compound	symmetry	method	result
CoFe$_{2}$	C2/m, monoclinic	DFT (r2SCAN)	Fe 3d electron count per atom (filled states) 6.7; occupied Fe 3d band center relative to the Fermi level -2.76 eV; Co 3d electron count per atom (filled states) 7.7; occupied Co 3d band center relative to the Fermi level -2.92 eV
FeGaMn	I4mm, tetragonal	DFT (r2SCAN)	Mn 3d electron count per atom (filled states) 5.7; occupied Mn 3d band center relative to the Fermi level -2.52 eV; Fe 3d electron count per atom (filled states) 6.8; occupied Fe 3d band center relative to the Fermi level -2.59 eV; Ga 4s electron count per atom (filled states) 1.2; occupied Ga 4s band center relative to the Fermi level -7.44 eV
BaSc4Zn5	P4/mmm	DFT (r2SCAN)	Ba 5p electron count per atom (filled states) 6.0; occupied Ba 5p band center relative to the Fermi level -14.13 eV; Sc 3d electron count per atom (filled states) 2.2; occupied Sc 3d band center relative to the Fermi level -1.51 eV; Zn 3d electron count per atom (filled states) 9.9; occupied Zn 3d band center relative to the Fermi level -7.21 eV
GeNbPt	P$\bar{6}$2m, hexagonal	DFT (r2SCAN)	Ge 4p electron count per atom (filled states) 2.9; occupied Ge 4p band center relative to the Fermi level -4.50 eV
AgFe$_{4}$Ta	F$\bar{4}$3m, cubic	DFT (r2SCAN)	Ta 5d electron count per atom (filled states) 4.2; occupied Ta 5d band center relative to the Fermi level -2.51 eV; Fe 3d electron count per atom (filled states) 6.8; occupied Fe 3d band center relative to the Fermi level -2.57 eV; Ag 4d electron count per atom (filled states) 9.7; occupied Ag 4d band center relative to the Fermi level -5.45 eV
B$_{2}$Ir$_{5}$MgY$_{2}$	P4/mbm, tetragonal	DFT (r2SCAN)	Y 4d electron count per atom (filled states) 2.2; occupied Y 4d band center relative to the Fermi level -3.23 eV; Ir 5d electron count per atom (filled states) 8.0; occupied Ir 5d band center relative to the Fermi level -3.08 eV; B 2p electron count per atom (filled states) 2.5; occupied B 2p band center relative to the Fermi level -4.88 eV
O$_{4}$Pb$_{2}$Pt	Pbam, orthorhombic	DFT (r2SCAN)	Pb 6s electron count per atom (filled states) 1.7; Pb 6s-band center vs. VBM (occupied states) -6.56 eV; Pb 6p electron count per atom (filled states) 1.1; Pb 6p-band center vs. VBM (occupied states) -3.50 eV; Pt 5d electron count per atom (filled states) 7.6; Pt 5d-band center vs. VBM (occupied states) -4.01 eV
InO$_{24}$P$_{6}$Sb$_{3}$	Pc, monoclinic	DFT (r2SCAN)	Sb 5p electron count per atom (filled states) 1.1; Sb 5p-band center vs. VBM (occupied states) -6.86 eV; P 3p electron count per atom (filled states) 1.1; P 3p-band center vs. VBM (occupied states) -5.22 eV; O 2p electron count per atom (filled states) 5.0; O 2p-band center vs. VBM (occupied states) -2.84 eV
La6AuIn3	Pnnm	DFT (r2SCAN)	La 5d electron count per atom (filled states) 2.2; occupied La 5d band center relative to the Fermi level -1.52 eV; La 4f electron count per atom (filled states) 0.1; occupied La 4f band center relative to the Fermi level -1.04 eV; Au 5d electron count per atom (filled states) 9.4; occupied Au 5d band center relative to the Fermi level -5.21 eV
LiTe$_{3}$TlU	Cmcm, orthorhombic	r2SCAN+rVV10	Te 5s electron count per atom (filled states) 1.7; Te 5s-band center vs. VBM (occupied states) -10.33 eV; Te 5p electron count per atom (filled states) 4.4; Te 5p-band center vs. VBM (occupied states) -1.87 eV
Ag$_{2}$Ca$_{5}$Sn	I4/mcm, tetragonal	DFT (r2SCAN)	Ag 4d electron count per atom (filled states) 9.9; occupied Ag 4d band center relative to the Fermi level -5.10 eV; Sn 5s electron count per atom (filled states) 1.8; occupied Sn 5s band center relative to the Fermi level -7.10 eV; Sn 5p electron count per atom (filled states) 4.4; occupied Sn 5p band center relative to the Fermi level -1.67 eV
Ac$_{2}$O$_{6}$SnZn	P2$_{1}$/c, monoclinic	DFT (r2SCAN)	Sn 5s electron count per atom (filled states) 0.6; Sn 5s-band center vs. VBM (occupied states) -6.32 eV; Sn 5p electron count per atom (filled states) 0.8; Sn 5p-band center vs. VBM (occupied states) -3.70 eV; O 2p electron count per atom (filled states) 4.9; O 2p-band center vs. VBM (occupied states) -1.97 eV
AgRh$_{4}$Sn$_{3}$Sr$_{2}$	P$\bar{4}$m2, tetragonal	DFT (r2SCAN)	Rh 4d electron count per atom (filled states) 8.6; occupied Rh 4d band center relative to the Fermi level -2.13 eV; Ag 4d electron count per atom (filled states) 9.8; occupied Ag 4d band center relative to the Fermi level -4.76 eV; Sn 5s electron count per atom (filled states) 1.5; occupied Sn 5s band center relative to the Fermi level -7.85 eV
Ge$_{3}$PdV$_{12}$	Pmmm, orthorhombic	DFT (r2SCAN)	Ge 4p electron count per atom (filled states) 3.3; occupied Ge 4p band center relative to the Fermi level -3.73 eV
EuF$_{7}$RbZr	Cmcm, orthorhombic	DFT (r2SCAN)	Rb 4p electron count per atom (filled states) 6.0; Rb 4p-band center vs. VBM (occupied states) -13.52 eV; Eu 5d electron count per atom (filled states) 0.6; Eu 5d-band center vs. VBM (occupied states) -8.45 eV; Eu 4f electron count per atom (filled states) 6.9; Eu 4f-band center vs. VBM (occupied states) -0.10 eV
CaNi$_{9}$Zn$_{2}$	P4/mbm, tetragonal	DFT (r2SCAN)	Ni 3d electron count per atom (filled states) 8.9; occupied Ni 3d band center relative to the Fermi level -2.23 eV; Zn 3d electron count per atom (filled states) 10; occupied Zn 3d band center relative to the Fermi level -7.33 eV